Simulation summary

Compound  Symmetry  Functional  Remark  Calculated total extent of surface states into the band gap [eV]  Calculated extent of occupied surface states into the band gap [eV]  Calculated energy depth to which empty surface states extend into the bandgap [eV]
HfTe3O8  Ia-3  a search for surface states (r2SCAN)  may differ on a face or cut of like energy; the crystal distorts in a learned potential  0.59  0.49  0.10